Simulation summary

## Pd5B2 [C2/c, #15]
r2SCAN results
conventional cell volume: 348.3 Å³
number of atoms in the cell: 28

## monoclinic indium monoselenide
r²SCAN+rVV10 results
cell volume: 213.1 Å³
number of formula units Z: 4

## Ga3SbAs2 [P3m1, #156]
PBE results
conventional cell volume (Z = 1): 155.2 Å³

## EuNi2As2 [I4/mmm]
SevenNet-0 (machine-learned potential) results
conventional cell volume: 170.7 Å³
number of formula units Z: 2

## C2N2S [Cmcm, #63]
r²SCAN+D4 results
volume of the unit cell (20 atoms): 380.2 Å³

## ScFeCo [Imma, #74]
r2SCAN results
conventional cell volume: 171.2 Å³
number of formula units Z: 4

## Rh2PdZn3 [P4/mmm, #123]
MACE-MPA-0 (machine-learned potential) results
volume of the unit cell (6 atoms): 84.16 Å³
volume per atom: 14.03 Å³

## SrCaSb [I4/mmm, #139]
PBEsol results
unit cell volume (Z = 4): 399.8 Å³
volume per atom: 33.31 Å³

## LiZrRuP [F-43m, #216]
vdW-DF-cx results
volume of the unit cell: 226.2 Å³
number of formula units Z: 4

## Ta2Re3Si [P63/mmc]
r2SCAN results
conventional cell volume (Z = 2): 187.2 Å³
volume per atom: 15.60 Å³

## YAgSi [P-62m, #189]
PBEsol results
cell volume (Z = 3): 173.4 Å³
volume per atom: 19.27 Å³

## InGaSb2 [Pmc2_1, #26]
PET-MAD-S 1.6 (machine-learned potential) results
unit cell volume: 255.0 Å³
number of formula units Z: 2

## Au7Cu [I4/mmm, #139]
HISS results
unit cell volume: 270.3 Å³
number of formula units Z: 2

## NbNiAl [Cmcm, #63]
r²SCAN+rVV10 results
conventional cell volume (Z = 8): 334.6 Å³
volume per atom: 13.94 Å³

## Ta4Ru2NiPdSn4 [I-4]
MACE-MPA-0 (machine-learned potential) results
unit cell volume (Z = 2): 464.2 Å³

## Cu3AsSe2S2 [Pmn2_1, #31]
r2SCAN results
conventional cell volume (16 atoms): 314.2 Å³